DFT results

Ba4Nb2WO12 (R-3m) by Meep, on r2SCAN with the gap of HSE06 => metalens zone efficiency at 532 nm 37.9 %